compound & space group & functional & result \\
\hline
ε1-Cu3Ge & Pmmn & PET-OMat-S (machine-learned potential) & unit cell volume (Z = 2) 101.9 Å³ \\
In4N2PAs & Pmm2 & HSE06 & conventional cell volume (Z = 1) 165.1 Å³ \\
HfPt & P2$_1$/m, no. 11 & vdW-DF2 & conventional cell volume (Z = 2) 81.24 Å³; volume per atom 20.31 Å³ \\
YInN2 & R-3m & r2SCAN+rVV10 & conventional cell volume (hexagonal axes) 162.0 Å³; number of formula units Z 3; volume per atom 13.50 Å³ \\
EuVO4 & I41/amd & revPBE & cell volume V (Z = 4) 355.0 Å³ \\
Cs$_6$K$_{20}$NaF$_{27}$ & Fm$\bar{3}$m, no. 225 & HSE06 & unit cell volume (216 atoms) 4523 Å³ \\
CdZnO$_2$ & R3m, no. 160 & r2SCAN & unit cell volume (hexagonal axes) 333.3 Å³; number of formula units Z 6 \\
rock-salt MgS & Fm$\bar{3}$m, no. 225 & r2SCAN & conventional cell volume (Z = 4) 140.9 Å³ \\
LaRh12B6 & R-3m & r2SCAN & volume of the unit cell (hexagonal axes, Z = 3) 719.3 Å³ \\
ScCu$_3$Ga$_2$ & P6$_3$/mmc, no. 194 & r2SCAN & cell volume V 173.0 Å³; number of formula units Z 2; volume per atom 14.42 Å³ \\
Hf$_3$ZrSe$_8$ & C2/m, no. 12 & r2SCAN+D3(BJ) & unit cell volume 604.6 Å³; number of formula units Z 2 \\
LaIrCuIn$_5$ & Imm2, no. 44 & r2SCAN & cell volume (Z = 2) 359.8 Å³; volume per atom 22.49 Å³ \\